DFT results

[DFT (r2SCAN)] calcium yttrium sulfide (Ca3YS4) (No. 65): unit-cell volume (Z = 2) = 357.8 Å³
[r²SCAN+rVV10] intermetallic Ca3Y2Bi3 (No. 193): unit-cell volume = 491.5 Å³, number of atoms in the cell = 16
[DFT (PBE)] magnesium zinc telluride (MgZn2Te3) (No. 156): unit-cell volume = 186.7 Å³, number of atoms in the cell = 6
[r²SCAN+rVV10] CuAu-I GaAlAs2: unit-cell volume = 90.48 Å³, number of atoms in the cell = 4, volume per atom = 22.62 Å³
[r²SCANh+SOC] MgWO4 (P21/c): unit-cell volume (Z = 4) = 641.1 Å³
[SevenNet-0 (machine-learned potential)] Pb7S3SeTe3 (No. 160): unit-cell volume (hexagonal axes) = 1299 Å³, number of formula units Z = 3
[DFT (r2SCAN)] ZnZr2Sn (I4/mmm): unit-cell volume = 161.7 Å³, number of formula units Z = 2
[rev-vdW-DF2] alpha-calcium silicon nitride: unit-cell volume = 774.4 Å³, number of formula units Z = 16
[r²SCAN+rVV10] radium copper plutonium sulfide (Ra2Cu2PuS5) (No. 12): unit-cell volume (20 atoms) = 477.6 Å³
[DFT (r2SCAN)] intermetallic Pd2Pt9Au (No. 123): unit-cell volume (Z = 1) = 184.4 Å³, volume per atom = 15.37 Å³
[GFN1-xTB (tight binding)] wurtzite indium mononitride (No. 186): unit-cell volume = 69.65 Å³, number of formula units Z = 2
[DFT (r2SCAN)] Co3Ni2Zn (P4/mmm): unit-cell volume (Z = 1) = 66.00 Å³
[HSE06+D3] C13H12N2O2 (No. 2): unit-cell volume = 548.1 Å³, number of formula units Z = 2, volume per atom = 9.450 Å³
[r²SCAN+U] WSiO4 (No. 12): unit-cell volume = 227.5 Å³, number of formula units Z = 4, volume per atom = 9.480 Å³
[PET-OMAD-S (machine-learned potential)] platinum monosilicide (PtSi) (No. 12): unit-cell volume = 250.1 Å³, number of atoms in the cell = 16
[LC-ωPBE+SOC] cubic yttrium sesquioxide (No. 206): unit-cell volume = 1188 Å³, number of formula units Z = 16, volume per atom = 14.85 Å³
[DFT (r2SCAN)] Mn4NiBi3 (P2/m): unit-cell volume (Z = 2) = 365.0 Å³, volume per atom = 22.81 Å³
[MACE-MPA-0 (machine-learned potential)] AlN (Fm-3m): unit-cell volume = 66.25 Å³, number of formula units Z = 4
[DFT (PBE)] TiMoCoAl (F-43m): unit-cell volume (Z = 4) = 232.0 Å³
[DFT (r2SCAN)] BaCdP4O12 (No. 14): unit-cell volume = 1006 Å³, number of atoms in the cell = 72, volume per atom = 13.97 Å³
[MACE-MPA-0 (machine-learned potential)] GaNbO4 (F-43m): unit-cell volume (Z = 4) = 624.7 Å³
[DFT (r2SCAN)] NdAlO3 (R-3c) (remark: doubtful: the cell isn't fully relaxed): unit-cell volume (hexagonal axes, Z = 6) = 315.3 Å³
[DFT (r2SCAN)] pyrite-type rhodium ditelluride: unit-cell volume (12 atoms) = 274.6 Å³
[DFT (r2SCAN)] SrLaNaSSe2 (No. 63): unit-cell volume (24 atoms) = 662.9 Å³, volume per atom = 27.62 Å³
[r²SCAN+D3(BJ)] Cs2NaAlBr3F3 (No. 42): unit-cell volume (40 atoms) = 1070 Å³, volume per atom = 26.76 Å³
[DFT (r2SCAN)] europium palladium gold hydride (Eu2Pd5AuH) (No. 38): unit-cell volume = 302.9 Å³, number of formula units Z = 2, volume per atom = 16.83 Å³
[SevenNet-0 (machine-learned potential)] intermetallic Rh3Pt3Au2Zn4 (No. 139): unit-cell volume = 363.1 Å³, number of atoms in the cell = 24
[hybrid DFT (HSE06)] Sr3HgGa8(SeO3)16 (No. 1): unit-cell volume (Z = 1) = 1059 Å³, volume per atom = 13.93 Å³
[SCAN+rVV10] gold gallium aluminum antimonide (AuGa2AlSb4) (No. 12): unit-cell volume (Z = 2) = 376.5 Å³
[rev-vdW-DF2] RbKNaRhH6 (No. 156): unit-cell volume (10 atoms) = 168.8 Å³, volume per atom = 16.88 Å³
[r²SCAN+rVV10] rubidium silver chromium oxide (Rb5Ag3Cr4O16) (No. 164): unit-cell volume = 442.1 Å³, number of atoms in the cell = 28
[hybrid DFT (HSE06)] intermetallic BaMnAl6 (No. 123) (remark: doubtful: it relaxed to a cell whose proportions differ from the given one's by over 8%): unit-cell volume = 173.8 Å³, number of formula units Z = 1